Formula, Space group, Case, Method, Calculated energy band gap [eV]
InNbWN4, P3m1, -, r²SCAN, 0.00
Ag3SiP7, #11, -, HSE, 0.97
C7H6Cl4N2O2, Cc, -, HSE, 3.79
NiCoGeO4, #227, chemically disordered alloy, HSE, 3.40
CaAlAg4, #216, -, HSE, 0.00
Ra2ZrSnO6, #225, "under biaxial strain of +2% in the (001) plane, other dimensions fixed", MN15-L, 4.55
LiRuF4, #14, -, HSE, 2.83
Ra2PuO2(PO4)2, C2/m, -, r²SCAN, 1.64